Computed values

With r2SCAN+U, scaled to measurement, we obtain for monoclinic SrLaMgTaO6 (space group P2_1, monoclinic) an Eem(Mn²⁺) from r²SCAN+U of 1.60 eV.

With r2SCAN+U, scaled to measurement, we obtain for orthorhombic BaZnF4 (space group Cmc2_1, orthorhombic) (remark: relaxed in a higher quartet, so perhaps too high) an Eem(Mn²⁺) from r²SCAN+U of 2.01 eV.

Calculations on Zn2PN3 (space group Cmc21) with r2SCAN+U, scaled to measurement yield an Eem(Mn²⁺) from r²SCAN+U of 2.05 eV.